Computed values

1. Fe₂Zn₃O₇ in Cmc2₁: r2SCAN+U stiffness coefficient c11 274 GPa, stiffness coefficient c12 119 GPa, stiffness coefficient c13 148 GPa, stiffness coefficient c22 228 GPa, stiffness coefficient c23 117 GPa, stiffness coefficient c33 312 GPa
2. MoCsP₂O₇ in P2₁/c: r2SCAN+U valence-band separation Ev1 − Ev2 within the VBM spin channel 0.00 eV
3. GaInZnO₄ in R3m, La-for-Zn substitution (LaZn), under the most favorable growth conditions for the defect: r2SCAN with HSE06 band edges (remark: further charges may be stable) E_f(q = +1, EF = E_VBM) -1.27 eV, E_f(q = 0, EF = E_VBM) 1.71 eV
4. Pt₃GeS₄ in Pmm2, using the Ni₃GeS₄ cell parameters: AM05 calculated band-gap energy 0.0 eV
5. CuInTe2 in I-42d, +5.4% shear strain between [110] and [001]: CHGNet 0.3.0 (machine-learned potential) strain energy per atom 0.682 meV per atom, shear stress 0.139 GPa
6. Sn₄Ti₂SrBaO₁₂ in I4mm, (001)-plane biaxial strain: -2%: PBEsol V/N 13 Å3/atom
7. Y₇LuO₁₂ in I2₁2₁2₁: r2SCAN (remark: signs depend on the cell's orientation) d14 (SHG) 0.14 pm/V
8. Sr3CaO8 in P2: HSE06 average bond length from Sr to its 8 closest atoms 2.543 Å, average bond length from Ca to its 8 closest atoms 2.450 Å
9. Al₂CuIr in Cmme: r2SCAN V/N 13 Å3/atom
10. YPd3As2 in P-3m1: r2SCAN interband ε2 at 0.5 eV 57, interband ε2 at 0.75 eV 47, interband ε2 at 1 eV 27, interband ε2 at 1.25 eV 12, interband ε2 at 1.5 eV 9.0, interband ε2 at 2 eV 7.5
11. AlBeZnPN₄ in Pc: r2SCAN electronic part of the relative permittivity at the r²SCAN level 4.55
12. Zn₃BN₃ in P6₃/mmc: HSE06 calculated minimum direct band gap 1.52 eV
13. CaCo2Sn2 in C2/m: r2SCAN largest spin magnetic moment in an atom-centered sphere 1.62 μB
14. GeS₂ in I4/mcm: r2SCAN E_form 0.0 eV per atom; vs experiment: GeS2 (phase not stated): formation enthalpy = -125.4 kJ/mol (298 K)
15. chalcopyrite MgGeP₂(110) on a tetragonal AgAlSe₂(110) substrate, fit 2: r2SCAN+rVV10 (remark: this method missed its lab check) valence band offset of MgGeP₂ with respect to AgAlSe₂ 0.22 eV, conduction band offset of MgGeP₂ with respect to AgAlSe₂ 0.13 eV
16. In₅MnLa in P4/mmm: HSE06 electronic density of states near the Fermi level (within about 0.4 eV) 0.414 states/eV per atom, spin polarisation of the electronic states near the Fermi level -8.64 %, maximum site-projected spin moment 4.276 μB
17. Ca6AgZn5 in Cmmm: r2SCAN stiffness coefficient c11 74.2 GPa, stiffness coefficient c12 12.7 GPa, stiffness coefficient c13 25.9 GPa, stiffness coefficient c22 74.8 GPa, stiffness coefficient c23 25.0 GPa, stiffness coefficient c33 61.7 GPa
18. La4N2Te2S in C2/m, holes: r2SCAN + SOC (remark: The undoped crystal's own electrons and holes change the coefficient by 10 μV/K or more up to 10¹⁹ per cm³ at 900 K, and the second set's often at heavier doping and lower temperature too. Those values hang on the gap, and on giving electrons and holes the same relaxation time. r2SCAN usually makes a gap too narrow. HSE06 gives these bands a gap of 1.10 eV) maximum S²σ/τ at 300 K 5.1 ×10¹⁰ W/(m K² s), maximum S²σ/τ at 600 K 16 ×10¹⁰ W/(m K² s), maximum S²σ/τ at 900 K 25 ×10¹⁰ W/(m K² s)
19. amorphous iron-germanium-boron-carbon (56 at.% Fe, 11 at.% Ge, 27 at.% B and 6 at.% C): r2SCAN (remark: a learned potential made the glass) constant-volume specific heat (harmonic approximation, 500 K) 0.535 kJ/(kg K), constant-volume specific heat (harmonic approximation, 600 K) 0.547 kJ/(kg K)
20. Sn₃Pd₄La₂Ge in P4̄m2: r2SCAN Drude plasma energy ħΩ_p 4.42 eV, root-mean-square Fermi velocity 5.47 ×10⁵ m/s, product of resistivity and mean free path 14.7 ×10⁻¹⁶ Ω m², lowest plasma frequency ωp 2.85 eV, largest intraband plasma frequency 5.02 eV, ρλ product along the best axis 11.6 ×10⁻¹⁶ Ω m²
21. Ni₂Ge in Pnma, calculated at 300 K: r2SCAN (remark: metallic, and in good metals electrons carry most of the heat; the lattice part leaves out scattering by electrons, so may be too high) electronic heat conductivity λe at 300 K by the Wiedemann–Franz–Lorenz law 33 W/(m·K), lattice thermal conductivity κL 2.5 W/(m·K), phonon thermal conductivity of the isotopically pure crystal 2.5 W/(m·K), κ_lat (grain size 100 nm) 2.2 W/(m·K), phononic thermal diffusivity 0.75 mm²/s, volumetric specific heat at constant volume 3.34 MJ/(m³ K), heat-capacity-weighted mean anharmonic linewidth relative to frequency (%) 3.4
22. Al₃ZnAg₄La₂ in P4̄m2: r2SCAN colour parameter L* 80, a* -1, CIE b* 4, C* 4
23. Pu₃BiK₄O₁₂ in I4/mmm: r2SCAN effective valence band density of states (300 K) 2.7e+20 cm⁻³, valence-band separation Ev1 − Ev2 within the VBM spin channel 0.27 eV, depth of the opposite-spin valence-band top below the VBM 0.61 eV
24. PtTe₅ in Cmmm: r2SCAN+rVV10 layer thickness between outermost atomic planes 4.42 Å, interlayer distance in the bulk crystal 7.39 Å, minimum interlayer atom–atom distance 3.58 Å
25. HfO2 in Pca21, interstitial C, in the growth that favours it most: r2SCAN with HSE06 band edges E_f(q = +4, EF = E_VBM) -4.95 eV, E_f(q = +3, EF = E_VBM) -2.29 eV, E_f(q = +2, EF = E_VBM) -0.08 eV, E_f(q = +1, EF = E_VBM) 2.98 eV, E_f(q = 0, EF = E_VBM) 6.20 eV, E_f(q = -1, EF = E_VBM) 9.82 eV
26. ReLi₅N₄ in Pmmn: HSE06 calculated band-gap energy 4.1 eV
27. Cd₄Te₂SeS in I4̄2m, n-type carriers: r2SCAN + SOC 900 K Seebeck coefficient when doped to 1e+18 carriers per cubic centimeter -354 uV/K, 900 K Seebeck coefficient when doped to 1e+19 carriers per cubic centimeter -180 uV/K, 900 K Seebeck coefficient when doped to 1e+20 carriers per cubic centimeter -66 uV/K
28. CuGdEuO₄ in I4mm: r2SCAN V/N 13 Å3/atom
29. Ba2AuO2Cl in R-3m, neutral Au vacancy, 42-atom cell, from the pure elements: mBEEF (remark: doubtful: it includes the strain energy of another functional's geometry) formation energy E_f 2.1 eV
30. Ti₃O₇H₂ in C2/m: r2SCAN+rVV10 shifted to the HSE06 gap direct absorption onset at α = 1 μm⁻¹ 4.84 eV, calculated absorption threshold measured from the band-gap energy 0.06 eV, direct absorption onset at α = 10 μm⁻¹ 5.04 eV, direct-transition absorption coefficient α(589 nm) 0.00 per μm, theoretical maximum power conversion efficiency of a 0.5 μm thick solar cell from direct absorption 0.0 %
31. Pd₂LaBaO₄ in P4/mmm: r2SCAN V/N 15 Å3/atom
32. Ca6Zn5Al in Cmmm: r2SCAN Ca–Zn nearest-neighbor distance 3.11 Å, Ca–Al nearest-neighbor distance 3.20 Å